Computed values

Q: What does r2SCAN with HSE06 band edges give for a hydrogen interstitial in Ba2AgSi3 (Fddd)?
A: The E(0/+1) - E_VBM is 0.16 eV and the E_CBM - E(0/+1) is 0.01 eV.